Simulation summary

formula; symmetry; system; functional; remark; surface energy per unit area [J m-2]
MgCu2-type ZrFe2(1 1 0) surface; -; -; DFT-r2SCAN; -; 2.48
Ta7Nb8TlC16; P-1; (001) surface; DFT-r2SCAN; -; 1.23
CaCu4In; F-43m; (210) surface; DFT-r2SCAN; -; 1.30
Na7VO6(1 1 3) surface; P42/nnm; -; DFT-r2SCAN; -; 0.40
Y3HfInAlSi4(0 0 1) surface; Pm; -; DFT-r2SCAN; -; 0.96
ScGe2; Cmcm; (010) surface; DFT-r2SCAN; -; 1.28
Ca3BiN(10-10) surface; P63/mmc; -; r²SCAN+rVV10; may be polar; 1.05
Er3Au3Sb4; I-43d; (332) surface; r²SCAN+rVV10; may be polar; 1.21